Computed values

crystal & symmetry & case & method & result \\
\hline
Ti$_{6}$Nb$_{3}$Mn$_{12}$AlSn$_{2}$ & P$\bar{3}$m1, No. 164 & double counting: fixed, bands: r2scan, kelvin: 600 & r²SCAN+DMFT at 600 K with a fixed double counting, paramagnetic & DMFT gap in the paramagnetic phase 0.0 eV; largest DMFT instantaneous on-site magnetic moment (z component) 2.37 Bohr magnetons \\
CuC3NH4I & P-1 & N vacancy, in equilibrium with the phases into which the crystal would decompose & r²SCAN+rVV10 with HSE06 band edges & formation energy for E$_{F}$ in the middle of the band gap 0.52 eV \\
Cu2ZnSnSe3Te & Cm & - & SevenNet-l3i5 (machine-learned potential) & G$_{Hill}$ 17.99 GPa; polycrystalline Young's modulus (Hill) 48.74 GPa; VRH Poisson's ratio 0.355; longitudinal sound speed in the polycrystalline material 3.787 km/s; polycrystalline transverse sound velocity 1.796 km/s; Debye temperature Θ$_{D}$ from the average sound velocity 205.3 K \\
vertical PbBi$_{2}$Te$_{4}$/GaTe heterostructure of monolayers & - & - & r²SCAN+rVV10 & binding energy E$_{b}$ 12.71 meV Å⁻²; interlayer distance 3.817 Å; interfacial dipole step ΔV 0.072 eV \\